Simulation summary

BaAg2SiSeS3 (P1) | r2SCAN+SOC | undoped Seebeck coefficient (600 K): -268 μV/K | undoped Seebeck coefficient (900 K): -174 μV/K